Formula  Space group  Functional  Result
Y3ScBi4O12  Pm, no. 6  r2SCAN  unit cell volume (Z = 1) 302.8 Å³; volume per atom 15.14 Å³
Hf2Nb2TaTi3C8  P1, no. 1  PBEsol  volume of the conventional unit cell (16 atoms) 174.2 Å³; volume per atom 10.89 Å³
YRhCu4  F-43m, no. 216  r2SCAN  unit cell volume 339.1 Å³; number of atoms in the cell 24; volume per atom 14.13 Å³
Li2LaYSe4  P2/m  PBEsol  volume of the unit cell 188.6 Å³; number of atoms in the cell 8